Calculated properties

Q: What does r2SCAN+U+rVV10 shifted to the HSE06 gap give for CeMnCl6 (C2/m)?
A: The refractive index at long wavelengths is 2.00, the electronic permittivity is 3.99, the refractive index at 589 nm is 2.44, the birefringence at long wavelengths is 0.185, the birefringence at 589 nm is 0.897 and the onset of direct absorption at 1 per μm is 2.09 eV.

Q: What does DFT (LDA) give for Ca2Zr2N5 (P4/mmm)?
A: The formation energy is -1.1 eV/atom.